DFT results

When the Pt-Au-Zn compound Pt2AuZn3 in P4/mmm is calculated with r²SCAN, the computed band gap is 0.00 eV. When VGa3 in I4/mmm is calculated with AM05, the computed band gap is 0.00 eV. When rutile TiO2 in P42/mnm is calculated with PBEsol+SOC, the computed band gap is 1.84 eV. In the lab, it shows a band gap of 3.06 eV (rutile, direct). We ran HSE on Ba3Be3As2PH3 in R3 (+1.6% (10-10) biaxial strain) and found that its computed band gap is 2.10 eV.